First-principles data

Formula; Space group; Theory; Remark; Result
RbB(OH)4; I-4; r2SCAN+rVV10; -; unit cell volume (Z = 2) 200.4 Å³
Cr2MnZnF8; C2/m, #12; MACE-MPA-0 (machine-learned potential); not the ground state; conventional cell volume (24 atoms) 321.4 Å³
Fe5Ni4; I4/mmm; DFT-r2SCAN; -; "unit cell volume 202.5 Å³; number of atoms in the cell 18; volume per atom 11.25 Å³"
Na2InBiCl6; R3, #146; SevenNet-l3i5 (machine-learned potential); -; volume of the conventional unit cell (hexagonal axes, 30 atoms) 921.1 Å³
HfPt2S6; C2/m, #12; PET-MAD-S 1.6+D3(BJ) (machine-learned potential); -; "volume of the conventional unit cell 355.3 Å³; number of atoms in the cell 18; volume per atom 19.74 Å³"
YGa2Al3N6; P3m1, #156; DFT-PBE; -; "unit cell volume 145.9 Å³; number of atoms in the cell 12"
K2CuAuCl2Br4; I4/mmm; DFT-PBEsol; -; unit-cell volume (Z = 2) 567.3 Å³
LiAlPtSn; F-43m, #216; DFT (LDA); -; "unit-cell volume 249.2 Å³; number of formula units Z 4; volume per atom 15.57 Å³"
LiLuO2; I41/amd; DFT-r2SCAN; -; "cell volume 190.1 Å³; number of formula units Z 4"
CaAs2O6; P-31m, #162; DFT-HSE06; -; cell volume (9 atoms) 103.2 Å³
Rb2CuP; Cmcm, #63; PET-OMAD-S (machine-learned potential); -; "unit cell volume 452.1 Å³; number of formula units Z 4"
AgFeV2O7; P-1, #2; r2SCAN+U; -; "unit cell volume 283.6 Å³; number of atoms in the cell 22; volume per atom 12.89 Å³"